DFT results

We ran r2SCAN meta-GGA on NiSb with Pd on 2 of 10 Ni sites and Sn on 1 of 10 Sb sites and found that its volume change on formation from the elements is -16.4 %, its formation energy is -0.290 eV/atom and its signed distance to the convex hull of competing phases (negative if stable) is 0.015 eV/atom.